| compound | space group | case | method | remark | result |
|---|---|---|---|---|---|
| ordered Hf₀.₅Zr₀.₅O₂ | P-4m2, tetragonal | +1.5% biaxial strain in (001), no Poisson relaxation | PBEsol | - | energy relative to the unstrained cell 8.762 meV/atom; mean in-plane stress, positive in tension 8.648 GPa |
| RbYS₂ | R-3m, rhombohedral | -3% biaxial strain in (0001), no Poisson relaxation | PBEsol | - | energy relative to the unstrained cell 18.44 meV/atom; mean in-plane stress, positive in tension -3.896 GPa |
| B₂NP | P-4m2, tetragonal | +3% [001] uniaxial strain | PET-MAD-S 1.6 (machine-learned potential) | - | energy relative to the unstrained cell 9.668 meV/atom; uniaxial stress, positive in tension 12.09 GPa |
| SrGaSnH | P3m1, trigonal | +4.5% [0001] uniaxial strain | r²SCAN | - | energy relative to the unstrained cell 6.950 meV/atom; uniaxial stress, positive in tension 2.304 GPa |
| rutile tin dioxide | - | -4.5% biaxial strain in (001), no Poisson relaxation | PET-OMAD-S (machine-learned potential) | - | energy relative to the unstrained cell 67.76 meV/atom; mean in-plane stress, positive in tension -22.27 GPa |
| strontium carbide-I | - | -2% [110] uniaxial strain | PBE | - | energy relative to the unstrained cell 2.368 meV/atom; uniaxial stress, positive in tension -1.899 GPa |
| sodium indate (NaInO₂) | R-3m, rhombohedral | +1.2% biaxial strain parallel to (0001) | SevenNet-l3i5 (machine-learned potential) | - | energy relative to the unstrained cell 2.840 meV/atom; mean in-plane stress, positive in tension 2.876 GPa |
| FeCo₃Ni | Cm, monoclinic | -2.25% biaxial strain parallel to (001) | PBEsol | doubtful | energy relative to the unstrained cell 12.73 meV/atom |
| ordered Ga₀.₅Al₀.₅N | P4/mmm, tetragonal | -3% [001] uniaxial strain | LDA | - | energy relative to the unstrained cell 10.44 meV/atom; uniaxial stress, positive in tension -12.86 GPa |
| D022 NbPd3 | I4/mmm | +2.4% shear strain between [001] and [110] | PET-OMAD-S (machine-learned potential) | - | energy relative to the unstrained cell 3.099 meV/atom; shear stress 2.761 GPa |
| InAlO₃ | R3m, rhombohedral | -1% biaxial strain parallel to (0001) | rev-vdW-DF2 | - | energy relative to the unstrained cell 2.718 meV/atom; mean in-plane stress, positive in tension -3.613 GPa |
| GaAl₂N₃ | I4/mmm, tetragonal | -1.5% biaxial strain parallel to (100) | PBE | - | energy relative to the unstrained cell 8.076 meV/atom; mean in-plane stress, positive in tension -9.688 GPa |
| alpha-lithium oxide | - | +2% biaxial strain in (001), no Poisson relaxation | rigid-ion Morse (force field) | - | energy relative to the unstrained cell 5.349 meV/atom; mean in-plane stress, positive in tension 4.949 GPa |
| TiCd | P4/nmm, tetragonal | +2% biaxial strain parallel to (001) | PBEsol | doubtful | energy relative to the unstrained cell 6.522 meV/atom |
| magnesium oxide (MgO) | - | -1% biaxial strain parallel to (111) | PBE+D3(BJ) | - | energy relative to the unstrained cell 2.376 meV/atom; mean in-plane stress, positive in tension -4.108 GPa |
| rock-salt SnSe | Fm-3m | +1.6% biaxial strain in the (001) plane | PBEsol | - | energy relative to the unstrained cell 5.700 meV/atom; mean in-plane stress, positive in tension 2.266 GPa |